4H-Ge [P63/mmc] by Tersoff (force field) -> cell volume V 181.0 Å³, number of atoms in the cell 8
ZnSnO2 [I4mm] by PBEsol+D3(BJ) -> cell volume V 124.1 Å³, number of formula units Z 2
tetragonal Ti₂H₃ [P4₂/mcm] by r2SCAN -> cell volume V 82.50 Å³, number of atoms in the cell 10
tetragonal TiVNb₆ [P4/mmm] by PBEsol -> cell volume V 134.7 Å³, number of formula units Z 1
cubic MgIrAgIn [F4̄3m] by HSE06 -> cell volume V (Z = 4) 273.4 Å³
tetragonal Au₂GaSn₂Sb [P4̄m2] by PET-OMat-S (machine-learned potential) -> cell volume V 149.5 Å³, number of formula units Z 1, volume per atom 24.91 Å³
orthorhombic ScTi₂AlC₄ [Immm] by r2SCAN -> cell volume V (16 atoms) 165.9 Å³
tetragonal Ti₈Ru₃Pd [P4/mmm] by HSE03 -> cell volume V (Z = 1) 183.1 Å³
tetragonal Y₂Mn₃CoGa₄ [P4̄m2] by PBEsol (remark: not the ground state) -> cell volume V (Z = 1) 163.4 Å³, volume per atom 16.34 Å³
orthorhombic CsRb₃Ni₂O₄ [Amm2] by r2SCAN+rVV10 -> cell volume V 458.6 Å³, number of atoms in the cell 20
hexagonal Fe₅Ni [P6̄m2] by PBEsol -> cell volume V 59.93 Å³, number of formula units Z 1
rhombohedral RbMn₃(CO₃)₄ [R32] by r2SCAN+U -> cell volume V (hexagonal axes) 690.6 Å³, number of formula units Z 3
BeSiN2 [P-6m2] by PW91 -> cell volume V 39.02 Å³, number of formula units Z 1
rhombohedral Nb₂Ni₃Co [R3̄m] by HSE03 -> cell volume V (hexagonal axes) 226.3 Å³, number of atoms in the cell 18
trigonal AlSiO₃ [P3̄1m] by r2SCAN -> cell volume V (10 atoms) 112.9 Å³
monoclinic ZnSiO₃ [C2/m] by CHGNet 0.3.0 (machine-learned potential) -> cell volume V (20 atoms) 196.5 Å³, volume per atom 9.826 Å³